DFT results

Q: What does r2SCAN give for Y3As2P (space group #70)?
A: The occupied P 3p band center relative to the Fermi level is -2.35 eV.

Q: What does r2SCAN give for Nb12Zn3Sn (space group #47)?
A: The Fermi-level DOS projected onto Nb 4d orbitals (per eV per Nb atom) is 1.21, the Fermi-level DOS projected onto Zn 3d orbitals (per eV per Zn atom) is 0.038, the Fermi-level DOS projected onto Sn 5s orbitals (per eV per Sn atom) is 0.029 and the Fermi-level DOS projected onto Sn 5p orbitals (per eV per Sn atom) is 0.33.

Q: What does r2SCAN+rVV10 give for Ba2AuSb (space group Fm-3m)?
A: The energy above the convex hull is 13 meV/atom, the cohesive energy E_c is 3.87 eV per atom, the theoretical density is 7.15 g/cm³ and the E_form (SOC) is -1.082 eV per atom.

Task: estimate the HSE06+D3 result for Mg5TeSe3S (space group #160) (elements: metals).
Answer: lowest formation energy of an A_B + B_A antisite defect pair 6.47 eV